spinel ZnGa2O4 in Fd-3m | HSEsol | formation energy -1.98 eV atom⁻¹
CuTaO₃ in Pnma, #62 | DFT-r2SCAN | K 192 GPa
Ca₃PtAl₃Si₂ in P6̄2m, #189 | DFT-r2SCAN | real part of the dielectric function at 633 nm 6.6 | imaginary part of the dielectric function at 633 nm 22
Ba₂Si₃O₈ (dibarium trisilicate) in P2₁, #4, (001) face, O-terminated, with Ba beneath, from the bulk band edges | DFT-HSE06 | E_vac − E_CBM 0.07 eV
ZrOTe in P4/nmm | r2SCAN + SOC (remark: The undoped crystal's own electrons and holes change the coefficient by 10 μV/K or more up to 10¹⁸ per cm³ at 600 K and up to 10¹⁹ at 900 K, and the second set's often at heavier doping and lower temperature too. Those values hang on the gap, and on giving electrons and holes the same relaxation time. r2SCAN usually makes a gap too narrow. HSE06 gives these bands a gap of 1.04 eV) | Seebeck coefficient at zero doping and T = 600 K 256 uV/K | Seebeck coefficient at zero doping and T = 900 K 214 uV/K
LiGaGe2Si5As2 in P31m | r2SCAN+rVV10 | atomic volume 21.2 Å3/atom
Rb₂KAu₃Sb₂ in R3̄m, #166, 2 GPa | DFT-PBEsol | minimum optical phonon frequency ω_min at the Γ point (imaginary modes negative) 35.00 cm^-1
ZrTiSn2S2Se6 in Cm | MVS (remark: doubtful) | effective mass of electrons 0.92 m0
MgZn2-type KNa₂ | DFT-r2SCAN | r2SCAN plasma frequency 4.03 eV | line resistivity at 8 nm linewidth and 300 K (square cross-section, r2SCAN) 29.0 micro-ohm cm | Ziman resistivity ρ_e-ph at T = 77 K 2.13 micro-ohm cm | Drude relaxation time at 300 K (r2SCAN) 29.7 fs | r2SCAN relative temperature coefficient of the electron-phonon resistivity, d(ln ρ)/dT, at 300 K 0.343 % per K | ratio of the largest to the smallest principal resistivity calculated with r2SCAN 1.07
C18H26Lu2N2O20 in P-1 | DFT-r2SCAN | r2SCAN gap without SOC 3.71 eV
CaRuZn in Imma, #74, (001) face, terminated by 2 Zn, with Ca beneath | DFT-r2SCAN | E_vac − E_F 3.54 eV
Mg₂SiS₄ in P3̄m1, #164, ε_[112̄0] = -2%, uniaxial | DFT-PBEsol | direction-averaged hole mass m_h (harmonic mean) 1.103 m0 | energy relative to the unstrained structure 1.548 meV atom⁻¹ | uniaxial tensile stress (negative in compression) -1.260 GPa
Zr3O3N2 in Cm, electrons | r2SCAN + SOC | max. power factor/τ (Seebeck magnitude ≥ 100 μV/K, T = 300 K) 9.6 ×10¹⁰ W/(m K² s)
AlGeSe in R3̄m, #166 | r2SCAN + SOC (remark: The undoped crystal's own electrons and holes change the coefficient by 10 μV/K or more up to 10¹⁸ per cm³ at 900 K, and the second set's often at heavier doping and lower temperature too. Those values hang on the gap, and on giving electrons and holes the same relaxation time. r2SCAN usually makes a gap too narrow. HSE06 gives these bands a gap of 1.27 eV) | Seebeck coefficient at zero doping and T = 600 K 116 uV/K
CuTe on a CdSe(101̄0) substrate | r2SCAN with HSE06 band edges (remark: this method failed its lab check) | Φ_Bn 0.44 eV | Φ_Bp 0.97 eV
K₂PdSe₁₀ in Pbam, #55, lattice parameters and atomic positions from r2SCAN+rVV10 | PBEsol-1/2 | calculated minimum direct energy gap 0.93 eV
Co(101̄0)/1L-Bi₂Se₃ contact | r2SCAN+rVV10 with HSE06 band edges (remark: the sheet didn't stay whole; this method failed a lab check: a barrier's change between two contacts, against spectra) | Φ_Bp 1.448 eV
Ca5Zn2Al in Fmmm | vdW-DF3-opt2 | density of states within about 0.4 eV of the Fermi energy 0.885 states/eV per atom
WC(101̄0)/Gd₂BiO₂(103) interface | r2SCAN+rVV10 | work of separation per unit area 1.75 J/m2 | shortest nearest-neighbor distance across the interface 1.48 angstrom | contact potential difference 1.69 eV
Ti₂VGa₂ in P4/mbm, #127 | DFT-r2SCAN | abs(C_Q) for V 2.05 MHz | V NQR frequency ν_NQR (highest line) 0.438 MHz | electric field gradient (EFG) V_zz at gallium nuclei -3.20 ×10²¹ V/m² | quadrupole asymmetry parameter for gallium 0.45 | abs(C_Q) for Ga 13.2 MHz | Ga NQR frequency ν_NQR (highest line) 6.83 MHz
RuIr₆Zn in P4/mmm, #123 | DFT-r2SCAN | d_NN(Ir–Ir) 2.68 angstrom | Ru–Ir nearest-neighbor distance 2.68 angstrom | Ir–Zn nearest-neighbor distance 2.71 angstrom
Ru2VGa in P4/mmm | DFT-r2SCAN | mean imaginary dielectric constant ε₂ due to interband transitions at wavelengths of 800 to 2500 nm 18
Ti₂Pd₂InBi in I4̄2d, #122, (211) face, TiIn-terminated, with Pd and TiIn beneath | DFT-r2SCAN | E_vac − E_F 4.04 eV
Cu₃Si (tricopper silicide) in Pm3̄m, #221 | DFT-r2SCAN | formation energy -0.04 eV atom⁻¹; vs measured: Cu3Si (phase not stated): formation enthalpy = -13.6 kJ/mol
Rb₆H₂I₃Br in C2/m, #12 | r2SCAN+rVV10 | energy above the convex hull 38 meV atom⁻¹ | cohesion energy 2.53 eV atom⁻¹ | density ρ 3.38 g/cm^3 | DFT+SOC formation energy -1.233 eV atom⁻¹
Pd₅CuBi₂ in Pmma, #51 | DFT-r2SCAN | ρλ figure of merit along the worst transport axis 22.4 ×10⁻¹⁶ Ω m²
Sr₂Nb₅O₉(001)/Ir(100) interface | r2SCAN+rVV10 | work of separation per unit area 2.77 J/m2 | shortest nearest-neighbor distance across the interface 2.52 angstrom | contact potential difference -2.45 eV
Ti₂MnCoPt₂Al₂ in P4̄m2, #115 | DFT-r2SCAN | density of electronic states at ε_F 0.15 per eV per atom
a-Sr₂₀Ti₂₀O₆₀, sodium interstitial defect (Naᵢ), mean of the individual site values | DFT-r2SCAN (remark: the same calculation in HSE06 failed its lab check; a learned potential made the glass) | trap level E_t − E_v (+/0) 3.24 eV
CaPdAs₂O₆ in R3, #146 | DFT-r2SCAN | effective mass of electrons 1.13 m0
hexagonal GST-124 in R3̄m, #166 | r2SCAN + SOC (remark: The undoped crystal's own electrons and holes change the coefficient by 10 μV/K or more up to 10¹⁸ per cm³ at 300 K, up to 10¹⁹ at 600 K and up to 10²⁰ at 900 K, and the second set's often at heavier doping and lower temperature too. Those values hang on the gap, and on giving electrons and holes the same relaxation time. r2SCAN usually makes a gap too narrow. HSE06 gives these bands a gap of 0.21 eV) | undoped electrical conductivity over relaxation time along the a axis at 300 K 0.34 ×10¹⁸ per Ω m s | undoped electrical conductivity over relaxation time along the a axis at 600 K 1.8 ×10¹⁸ per Ω m s | undoped electrical conductivity over relaxation time along the a axis at 900 K 5.2 ×10¹⁸ per Ω m s | undoped electrical conductivity over relaxation time along the c axis at 300 K 0.027 ×10¹⁸ per Ω m s | undoped electrical conductivity over relaxation time along the c axis at 600 K 0.35 ×10¹⁸ per Ω m s | undoped electrical conductivity over relaxation time along the c axis at 900 K 1.6 ×10¹⁸ per Ω m s
Ti₅Cu in Cmmm, #65 | DFT-r2SCAN | minimum optical phonon frequency ω_min at the Γ point (imaginary modes negative) 122.5 cm^-1